Mg2Sc3Pd4 (space group P-3m1) was studied in SevenNet-l3i5 (machine-learned potential), where its cell volume V (Z = 1) equals 162.6 Å³ and its volume per atom equals 18.07 Å³.
Within DFT (LDA), Sr₃SnTi₂O₉ (space group P3̄m1, #164) is found to have a cell volume V (15 atoms) of 179.7 Å³.
TaNO (space group C2/m) was studied in SevenNet-l3i5 (machine-learned potential), where its unit cell volume (24 atoms) equals 330.5 Å³.
Within PET-OMat-S (machine-learned potential), W₅RuIr₄ (space group P4/mmm, #123) is found to have a volume of the conventional unit cell of 151.5 Å³ and a number of formula units Z of 1.
Pr2Ni17 (space group P63/mmc) was studied in DFT-r2SCAN, where its unit cell volume equals 480.7 Å³ and its number of formula units Z equals 2.
Within DFT-PBEsol, ordered LiBa₀.₅Sr₀.₅P (space group P3̄m1, #164) is found to have a unit-cell volume (6 atoms) of 138.3 Å³.
NaAgAs (space group P6₃/mmc, #194) was studied in DFT-r2SCAN, where its unit cell volume equals 116.4 Å³, its number of atoms in the cell equals 6 and its volume per atom equals 19.40 Å³.
Li₂MgGa (space group Fm3̄m, #225) was studied in DFT-PBE, where its cell volume V equals 268.2 Å³, its number of atoms in the cell equals 16 and its volume per atom equals 16.76 Å³.
MnNiTi2O6 (space group R3) was studied in rigid-ion Morse (force field), where its unit cell volume (hexagonal axes, Z = 3) equals 314.1 Å³.
Within DFT-r2SCAN, Mn2Co4AlSi (space group R-3m) is found to have a unit cell volume (hexagonal axes) of 266.1 Å³, a number of formula units Z of 3 and a volume per atom of 11.09 Å³.
Within HSEsol, RbCaH₃ (space group Pm3̄m, #221) is found to have a volume of the conventional unit cell (5 atoms) of 89.76 Å³ and a volume per atom of 17.95 Å³.
Y2MoO6 (space group Ccce) was studied in r2SCAN+rVV10, where its unit-cell volume (36 atoms) equals 457.9 Å³ and its volume per atom equals 12.72 Å³.
CsGe (space group C2/c, #15) was studied in r2SCAN+rVV10, where its volume of the conventional unit cell (Z = 16) equals 1259 Å³.
Cu₄GaVO₈ (space group I4̄m2, #119) was studied in DFT-PBEsol, where its cell volume V equals 305.5 Å³, its number of formula units Z equals 2 and its volume per atom equals 10.91 Å³.
Ru₃Ni₂ (space group R3̄m, #166) was studied in DFT-PBEsol, where its cell volume (hexagonal axes) equals 185.8 Å³ and its number of formula units Z equals 3.
Within DFT-r2SCAN, Cs₂Na₂SeTe (space group P4mm, #99) is found to have a unit cell volume of 222.8 Å³, a number of formula units Z of 1 and a volume per atom of 37.13 Å³.